[PET-MAD-S 1.6 (machine-learned potential)] NaInSe2 in C2: unit cell volume (8 atoms) = 211.3 Å³, volume per atom = 26.41 Å³